calcium bismuth bromide (Ca<sub>2</sub>BiBr) [R-3m], +2% [0001] uniaxial strain / MN15 / calculated E<sub>g</sub>^dir 1.752 eV
magnesium rhodium fluoride (MgRhF<sub>6</sub>) [R-3] / r²SCAN / mean Mg on-site force constant 161 N/m / mean Rh on-site force constant 763 N/m / mean F on-site force constant 142 N/m
intermetallic Pd<sub>3</sub>Au<sub>2</sub>Sn<sub>8</sub> [Cmmm] / r²SCAN / density of states at the Fermi energy 0.45 per eV per atom
platinum on boron arsenide (001) / r²SCAN / energy per unit interface area -0.42 J m⁻²
diamond-cubic Ge [Fd-3m], Sn-Si pair (Sn<sub>Ge</sub>–Si<sub>Ge</sub>) / r²SCAN / ΔE relative to the closest pair (lowest found, q = 0, d = 4.01 Å) -0.02 eV / ΔE relative to the closest pair (lowest found, q = 0, d = 4.71 Å) -0.01 eV / ΔE relative to the closest pair (lowest found, q = 0, d = 5.68 Å) -0.01 eV
cubic PdCu<sub>3</sub>(100) on a rhombohedral sodium yttrium sulfide (10-14) substrate / r2SCAN+rVV10 (remark: this method failed a lab check: work of separation) / interfacial work of separation 1.29 J m⁻²
ThTe2Cl2 [C2/m] / r2SCAN+rVV10 / density of states at the Fermi energy 0.19 per eV per atom
ZnGa [Cmcm] / r²SCAN / V<sub>zz</sub>(Zn) 2.22 ×10²¹ V/m² / electric field gradient asymmetry η at the zinc nucleus 1 / Zn quadrupolar coupling magnitude 6.54 MHz / max. NQR freq. (Zn) 1.73 MHz / V<sub>zz</sub>(Ga) 3.02 ×10²¹ V/m² / electric field gradient asymmetry η at the gallium nucleus 0.70
Ba<sub>4</sub>Sb<sub>2</sub>O [I4mm] / r2SCAN+rVV10 / mean vibrational wavenumber of the Ba sublattice 79 cm^-1 / mean vibrational wavenumber of the Sb sublattice 85 cm^-1 / mean vibrational wavenumber of the O sublattice 254 cm^-1
Cs3AsO2S2 [Imm2] / PBEsol+U / calculated band-gap energy 2.85 eV
Sc2Mn3Si [C2] / r²SCAN / total magnetic moment per atom 0.00 μB per atom
anhydrite (CaSO<sub>4</sub>) [Cmcm], Na substituting for Ca / r2SCAN with HSE06 band edges (remark: further charges may be stable) / free-to-bound emission linewidth at room temperature (electron capture in charge state 0) 0.82 eV
magnesium zinc fluoride (MgZn<sub>2</sub>F<sub>6</sub>) [P-31m], at T = 300 K / r²SCAN / phonon thermal conductivity (κ<sub>ph</sub>) 6.1 W/mK / isotope-pure lattice thermal conductivity (LTC) 6.2 W/mK / κ<sub>ph</sub> with boundary scattering for 100 nm grains 4.5 W/mK / lattice thermal diffusivity α<sub>L</sub> 1.9 mm²/s / volumetric specific heat at constant volume 3.18 MJ/(m³ K) / heat-capacity-weighted anharmonic phonon linewidth as a percentage of frequency 2.7
α-PtO<sub>2</sub> [P-3m1], free carriers (electrons) / HSE06 with spin–orbit coupling / thermoelectric power (TEP) at 600 K with doping of 1e+18 per cubic centimetre -744 uV/K / thermoelectric power (TEP) at 600 K with doping of 1e+19 per cubic centimetre -546 uV/K / thermoelectric power (TEP) at 600 K with doping of 1e+20 per cubic centimetre -350 uV/K / thermoelectric power (TEP) at 600 K with doping of 1e+21 per cubic centimetre -170 uV/K
Sc<sub>4</sub>CSe<sub>2</sub> [Cmmm] / r²SCAN / plasma energy ħω_p 2.98 eV / rms band velocity at the Fermi level 3.25 ×10⁵ m/s / ρ·λ 19.4 ×10⁻¹⁶ Ω m² / ω<sub>p</sub>,min 2.15 eV / ω<sub>p</sub>,max 4.00 eV / ρ<sub>0λ</sub> along the best axis 11.3 ×10⁻¹⁶ Ω m²
2D heterostructure tungsten diselenide/Mo<sub>0.5</sub>W<sub>0.5</sub>Te<sub>2</sub> / r2SCAN+rVV10 / areal binding energy 17.4 meV/Å^2 / interface spacing 3.73 Å / interfacial dipole shift 0.0479 eV